Task: estimate the r2SCAN+rVV10 result for AuBa6P2 in C2/m.
Answer: calculated E_g 0.0 eV